DFT-r2SCAN run on amorphous CaMgSi2O6, Fe on Mg's site, mean over sites (remark: the same calculation in HSE06 failed its lab check; a learned potential made the glass) finished: (+/2+) charge transition level above the VBM = -0.26 eV, (0/+) charge transition level above the VBM = 1.83 eV, (-/0) charge transition level above the VBM = 4.15 eV
DFT-HSE06 run on lithium aluminum telluride (I-42d), Te_Al finished: (2-/-) charge transition level above the VBM = 2.53 eV, (2-/-) charge transition level below the CBM = 0.55 eV, (3-/2-) charge transition level above the VBM = 2.66 eV, (3-/2-) charge transition level below the CBM = 0.42 eV
DFT-HSE06 run on tilasite (CaMg(AsO4)F), Mo_As finished: (0/+) charge transition level above the VBM = 4.45 eV, (0/+) charge transition level below the CBM = 1.87 eV, (-/0) charge transition level above the VBM = 5.91 eV
DD-RSH-CAM run on zinc selenite (Pnma), C_O, site 8d at 0.19 0.08 0.37 (remark: further charges may be stable) finished: (2+/4+) charge transition level above the VBM = 2.38 eV, (2+/4+) charge transition level below the CBM = 3.95 eV, (0/2+) charge transition level above the VBM = 2.95 eV, (0/2+) charge transition level below the CBM = 3.37 eV, (-/0) charge transition level above the VBM = 3.16 eV, (-/0) charge transition level below the CBM = 3.16 eV